Simulation summary

formula & space group & system & method & remark & result \\
\hline
PuCdSb2 & P4/nmm & - & r2SCAN+rVV10 & - & magnitude of the Pu spin magnetic moment with spin-orbit coupling 5.05 μB \\
CrB-type PtZr & - & - & DFT (r2SCAN) & - & reflectance at a wavelength of 450 nm 47 %; reflectance at a wavelength of 550 nm 49 %; reflectance at a wavelength of 633 nm 53 %; reflectance at a wavelength of 650 nm 54 % \\
P-6m2 WC (10-10) on top of Im-3 IrAs3 (100) & - & - & r2SCAN+rVV10 & - & d_min (film–substrate) 1.94 Å; interfacial dipole 0.80 eV \\
In3Se & R-3m & (11-20) surface, 5.9 Å film & PET-MAD-S 1.6 (machine-learned potential) & - & surface energy per unit area 0.33 J/m² \\
CaNi2P4 & Fddd & (010) surface, 9.2 Å film & DFT (r2SCAN) & - & mean density of states in a window of roughly ±0.2 eV centred on EF 0.436 states/eV per atom \\
Ga4Co3Zr2 & #69 & - & DFT (r2SCAN) & - & Fermi-level DOS projected onto Zr 4d orbitals (per eV per Zr atom) 0.65; Fermi-level DOS projected onto Co 3d orbitals (per eV per Co atom) 0.87; Fermi-level DOS projected onto Ga 4s orbitals (per eV per Ga atom) 0.041; Fermi-level DOS projected onto Ga 4p orbitals (per eV per Ga atom) 0.26 \\
InMnPt2 & #139 & - & DFT (r2SCAN) & - & Fermi-level DOS projected onto Pt 5d orbitals (per eV per Pt atom) 0.16; Fermi-level DOS projected onto Mn 3d orbitals (per eV per Mn atom) 0.33; Fermi-level DOS projected onto In 5s orbitals (per eV per In atom) 0.036; Fermi-level DOS projected onto In 5p orbitals (per eV per In atom) 0.32 \\
Nb2NiSi2 & Immm & - & SevenNet-0 (machine-learned potential) & - & shear modulus (VRH average) 61.39 GPa; E_Hill 166.7 GPa; VRH Poisson's ratio 0.358; vL (polycrystal) 6.340 km/s; shear sound speed (polycrystalline) 2.983 km/s; Debye temperature from elastic constants 410.1 K \\
Sn2Pd4Ca3P2 & #164 & - & DFT (r2SCAN) & - & shear modulus G 33.9 GPa; Young's modulus 89.2 GPa; Poisson's ratio (μ) 0.31; density 6.27 g cm⁻³; bulk modulus B 77.7 GPa; universal anisotropic index 0.16 \\
ZnPd2Ag & #123 & Cmmm symmetry prior to relaxation & hybrid DFT (HSE06) & - & incompressibility 133 GPa \\
vertical CdCl2/MoSi2N4 heterostructure of monolayers & - & - & HSE06 with r2SCAN's spin-orbit shift & - & calculated energy gap of MoSi2N4 2.40 eV; calculated energy gap of CdCl2 5.39 eV \\
MnCaLi3N3 & #148 & neutral V_N, under nitrogen-rich conditions & DFT (r2SCAN) & - & E_form 2.88 eV \\
IrPdIn2 & P4/mmm & - & DFT (r2SCAN) & - & absolute value of eQV_zz/h at the indium nucleus 61.8 MHz; position of the highest-frequency peak in the indium NQR spectrum 10.3 MHz \\
alpha-MoB2 & - & neutral V_Mo, 24-atom host supercell, Mo-rich regime & DFT (r2SCAN) & - & E_form -0.10 eV \\
CeLiO2 & #14 & - & r2SCAN+U and HSE06 & - & wavenumber of the most intense infrared band 240 cm⁻¹; integrated IR intensity (strongest peak) 849 km/mol; total intensity of the IR-active modes 3256 km/mol; maximum polar LO phonon wavenumber 665 cm⁻¹ \\
KxNa1−xTaO3 (x = 0.5)/YAlxSc1−xO3 (x = 0.5) interface grown on SrTiO3(001) & - & - & a dielectric-dependent hybrid+SOC & this method failed a lab check: barrier for electrons & Ec(YAl0.5Sc0.5O3) - Ec(K0.5Na0.5TaO3) 2.832 eV \\
TiAgCsO3 & #15 & - & DFT (r2SCAN) & - & effective mass of conduction electrons along a direction inclined 9° to the reciprocal lattice vector a* 0.32 m₀; electron effective mass along [010] 1.3 m₀; me* (9° from [001]) 1.8 m₀ \\
chalcopyrite ZnGeP2 & I-42d & Pb substituting for Zn, 1 in 8 & DFT (r2SCAN) & - & energy of substitution 3.04 eV \\
Pt3Ni4 & #139 & - & DFT (r2SCAN) & - & μ_0M_s 0.51 T; spin polarisation P(EF) -56 % \\
Ta2Si & #140 & - & DFT (PBEsol) & - & incompressibility 228 GPa \\
Hf3CeO8 & #1 & Gd_Ce & r2SCAN with HSE06 band edges & - & emission FWHM at 300 K for electron capture in charge state 0 0.58 eV \\
MgBaF4 & #36 & - & DFT (r2SCAN) & - & single-crystal elastic constant C44 25.1 GPa; single-crystal elastic constant C55 56.1 GPa; single-crystal elastic constant C66 32.9 GPa \\
CoCr3Ta2 & #166 & - & DFT (r2SCAN) & - & electronic density of states at the Fermi level N(EF) 0.73 per eV per atom \\
Cu2TlBrCl2 & #11 & - & r2SCAN+rVV10 & - & EFG tensor eigenvalue Vzz for Br 17.9 ×10²¹ V/m²; EFG asymmetry parameter η at the Br site 0.38; absolute value of eQV_zz/h at the bromine nucleus 133 MHz; position of the highest-frequency peak in the bromine NQR spectrum 68.3 MHz \\